Calculated properties

With r2SCAN+rVV10, we obtain for monoclinic potassium tetrachloroborate (space group P2_1) a total magnetic moment per formula unit of 0.00 μB. With r2SCAN+U, we obtain for monoclinic BaNi2HfO6 (space group Cm) a total magnetic moment per formula unit of 0.00 μB.